DFT results

Calculations on MgZnC (F-43m) with r2SCAN yield a magnetic moment of 0.00 μB/atom.

Calculations on IrS2 (P-3m1) with r2SCAN yield a magnetic moment of 0.00 μB/atom.

With PBEsol, we obtain for AuCoBa2 (R3m) (using the Ba2IrAu cell parameters) a magnetic moment of 0.16 μB/atom.

With r2SCAN, we obtain for Mn6GeSi (P-6m2) a magnetic moment of 0.62 μB/atom.

Calculations on MnZr2N3 (Immm) with r2SCAN yield a magnetic moment of 0.00 μB/atom.

Calculations on RbCoFeF6 (P-1) with r2SCAN+U yield a magnetic moment of 0.00 μB/atom.

With r2SCAN, we obtain for Co8Mn3Si5 (Pm-3m) a magnetic moment of 1.06 μB/atom.

With r2SCAN, we obtain for Pd5Li2P3 (Cmc21) a magnetic moment of 0.00 μB/atom.

With r2SCAN+U, we obtain for SnMnO4 (Cmmm) a magnetic moment of 0.00 μB/atom.

With r2SCAN, we obtain for ScLuSbTe (Pmma) a magnetic moment of 0.00 μB/atom.

Calculations on SrCaGe (Pnma) with r2SCAN yield a magnetic moment of 0.00 μB/atom.

Calculations on Pb2V3O18Se5 (Pnma) with PBE0 (remark: in its own antiferromagnetic order) yield a magnetic moment of 0.00 μB/atom.

With r2SCAN+rVV10, we obtain for MnSbTe3 (Pnma) a magnetic moment of 0.80 μB/atom.

Calculations on InNiCsCl6 (P312) with r2SCAN+U+rVV10 yield a magnetic moment of 0.22 μB/atom.

With r2SCAN+rVV10, we obtain for Na2UO4 (Pbam) a magnetic moment of 0.00 μB/atom.

With r2SCAN+U, we obtain for V2Mn2O7 (P21/c) a magnetic moment of 0.00 μB/atom.